First-principles data

| Compound | Space group | System | Method | Result |
|---|---|---|---|---|
| K2HfWO6 | Fm-3m | - | r2SCAN with spin–orbit coupling | spin-orbit splitting energy Δ_0 of the valence band 0.018 eV; VB spin splitting 0.00 meV; VB spin-splitting coefficient α 0.00 eV Å; conduction-band spin-orbit splitting Δ_SO 0.45 eV; energy separation of the spin-split conduction bands 0.00 meV |
| Mo2P3 | P-6m2 | +0.75% biaxial strain in the (0001) plane | DFT (PBEsol) | calculated band-gap energy 0.0 eV |